stannite-type Cu₂HgSiTe₄, electron transport by r²SCAN + spin-orbit coupling (remark: The undoped crystal's own electrons and holes change the coefficient by 10 μV/K or more up to 10¹⁸ per cm³ at 300 K, up to 10¹⁹ at 600 K and up to 10¹⁹ at 900 K, and the second set's often at heavier doping and lower temperature too. Those values hang on the gap, and on giving electrons and holes the same relaxation time. r2SCAN usually makes a gap too narrow. HSE06 gives these bands a gap of 0.65 eV) -> Seebeck coefficient (1e+18 cm⁻³ doping, 300 K) -293 μV/K, Seebeck coefficient (1e+19 cm⁻³ doping, 300 K) -153 μV/K, Seebeck coefficient (1e+20 cm⁻³ doping, 300 K) -48 μV/K
Li4BrCl3 (Pm-3m) by r2SCAN -> shear modulus G 22 GPa, Young's modulus (Y) 54 GPa
rhombohedral Al1 As1 In4 Sb4 (R3m) by PET-MAD-S 1.6+D3(BJ) (machine-learned potential) -> lowest q = 0 optical phonon frequency ν_opt (minus sign if imaginary) 26.84 1/cm, mean κ_lat (T = 300 K) 10.38 W/m·K, phonon thermal conductivity κ_ph in the plane normal to c at 300 K 11.31 W/m·K, c-axis component of the lattice thermal conductivity tensor at 300 K 8.523 W/m·K, average lattice thermal conductivity of the isotopically pure crystal at 300 K 10.44 W/m·K
tetragonal B1 O20 P5 Sr6 (I4̄c2) by r2SCAN -> 1D u_rms(Sr) at 0 K 0.042 angstrom, 1D u_rms(B) at 0 K 0.050 angstrom, 1D u_rms(P) at 0 K 0.042 angstrom, 1D u_rms(O) at 0 K 0.063 angstrom
trigonal Cl6 Cs1 Pb1 Tl1 (P312), +2% biaxial strain in the (11-20) plane by r2SCAN -> strain perpendicular to the (112̄0) plane -2.560 %
TaWSi2 (Amm2) by LDA -> V/N 14 Å3/atom
tetragonal Cu1 Ni2 Ta1 (I4/mmm) by r2SCAN -> average partial charge on tantalum by Bader partitioning 1.29 e, average partial charge on nickel by Bader partitioning -0.50 e, average partial charge on copper by Bader partitioning -0.30 e
triclinic As1 Nb1 S5 (P1̄) by r²SCAN+rVV10 -> enthalpy of formation -0.6 eV/atom